DFT results

ThMnNi4 (Pmma) by DFT-r2SCAN => net moment 4.65 μB/formula unit
NbCaN2 (R-3m) by DFT-r2SCAN => total magnetic moment per formula unit 0.00 μB
Hf2ThTe6 (P-31m) by r2SCAN+rVV10 => magnetic moment 0.00 μB/formula unit
Ni3HgInS2 (R-3m) by DFT-r2SCAN => M_tot per f.u. 0.00 μ_B
AgAsO3 (R-3) by DFT-r2SCAN => total spin moment per formula unit 0.00 μB
BaCoBr4 (I41/amd) by r2SCAN+U+rVV10 => M_tot per f.u. 0.00 μ_B
Be4CN4 (P-43m) by DFT-r2SCAN => total spin moment 0.00 μB per formula unit
USb2 (Pnma) by DFT (LDA) (remark: another spin order may be lower) => total spin moment 2.09 μB/formula unit
AgBi2S3Cl (P21/m) by r2SCAN+rVV10 => net moment 0.00 μB/formula unit
Mg2Pb2As3P (C2) by r2SCAN+rVV10 => net moment per formula unit 0.00 μB
Au2K3C6 (P-3m1) by r2SCAN+rVV10 => total spin moment 0.00 μB/formula unit
Sn2AgNa3S6 (C2/m) by r2SCAN+rVV10 => total magnetic moment 0.00 μB per formula unit
TaCrScO7 (Ima2) by r2SCAN+rVV10 => net magnetic moment 0.00 μB/formula unit
RhPtSiAs (Pmn21) by DFT-r2SCAN => magnetic moment 0.00 μB/formula unit
Al4GaNiMn2 (Pmmm) by DFT-PBE (remark: another spin order may be lower) => net moment 4.78 μB/formula unit
SnMn4Sr2Si3 (Amm2) by HSEsol (remark: another spin order may be lower) => magnetic moment 14.85 μB per formula unit
AlCo (P63/mmc) by DFT-PBEsol (remark: another spin order may be lower) => total magnetic moment 0.55 μB per formula unit
Ti5Mn3Y3Ca5O24 (P1) by r2SCAN+U => total spin moment per formula unit 12.0 μB
Th14SbAs6O7N7 (P3) by r2SCAN+rVV10 => magnetic moment 0.00 μB per formula unit
Mn4Ti4H (I4/mmm) by DFT-r2SCAN => magnetic moment 4.44 μB/formula unit
RbLi7Co2O6 (C2/m) by DFT-r2SCAN => total magnetic moment 0.00 μB per formula unit
Ni2Sc3Si3 (Cmcm) by r2SCAN+rVV10 => total spin moment per formula unit 0.00 μB
AlK2F5 (P4/mmm) by DFT-r2SCAN => magnetic moment per formula unit 0.00 μB
Fe4K2GeO9 (C2) by DFT-r2SCAN => total spin moment 0.00 μB/formula unit